Simulation summary

When Na4U3S8 (R-3m) is calculated with r2SCAN+rVV10, the effective density of valence states at 300 K is 1.1e+21 per cm³, the distance to the next valence band of its spin is 0.00 eV and the distance to the valence top of the other spin is 1.72 eV. We ran r2SCAN+rVV10 on the rubidium potassium americium chloride Rb2KAmCl6 (R-3m) and found that its effective density of valence states at 300 K is 9.3e+20 per cm³, its distance to the next valence band of its spin is 0.00 eV and its distance to the valence top of the other spin is 1.75 eV.